First-principles data

Compound  Space group  Method  Heat of formation [eV/atom]
K3MoO4  Pmn21  r2SCANh  -1.96